Within evGW0 from r²SCAN, ScAsSe2S in P21/m is found to have a least direct gap by evGW0 of 2.17 eV.